{"formula": "magnesium zinc oxide (Mg2ZnO3)", "sg": "Cmc21, #36", "case": "oxygen self-interstitial (O_{i})", "xc": "r2SCAN with HSE06 band edges", "remark": "further charges may be stable", "unpaired electron count at charge +1": 1, "unpaired electron count at charge 0": 0.00, "unpaired electron count at charge -2": 0.00}
{"formula": "orthorhombic antimony triselenide", "case": "gallium-for-antimony substitution (GaSb), Wyckoff 4c, x = 0.36, y = 0.25, z = 0.96, in the chemical potential limit that most favors the defect", "xc": "r2SCAN+rVV10 with HSE06 band edges", "remark": "further charges may be stable", "defect formation energy ΔHD,q (q = 0, EF = EV) [eV]": 0.73, "defect formation energy ΔHD,q (q = -1, EF = EV) [eV]": 2.08, "defect formation energy ΔHD,q (q = -2, EF = EV) [eV]": 3.13}
{"formula": "a-Al2O3-HfO2-SiO2 (molar ratio 61.3:19.4:19.4)", "xc": "r2SCAN+rVV10", "remark": "a learned potential made the glass", "harmonic phonon specific heat at 500 K [J g⁻¹ K⁻¹]": 0.765, "harmonic phonon specific heat at 600 K [J g⁻¹ K⁻¹]": 0.806}
{"formula": "Ba5SrS2Se4", "sg": "C2/m, #12", "xc": "HISS", "longitudinal wave velocity of the polycrystalline aggregate [km/s]": 4.055, "polycrystalline transverse sound velocity [km/s]": 2.340, "Debye temperature derived from elastic moduli [K]": 238.2}